Computed values

* AgCuCdSiTe4 [I-4]: r2SCAN+rVV10 vibrational free energy at 50 K 23 meV per atom, vibrational free energy at 100 K 16 meV per atom, vibrational free energy at 200 K -12 meV per atom, vibrational free energy at 298 K -51 meV per atom, vibrational free energy at 600 K -213 meV per atom, vibrational free energy at 1000 K -489 meV per atom